IrTc3Si4 in R3 | DFT (r2SCAN) | crystal density 9.29 g/cm^3 | E_compound − E_competing phases 2 meV atom⁻¹ | atomization energy per atom 6.14 eV per atom | density of states at the Fermi level 0.58 per eV per atom
InAl3As4 in Amm2 | GFN1-xTB (tight binding) | mean atomic volume 22.0 A^3/atom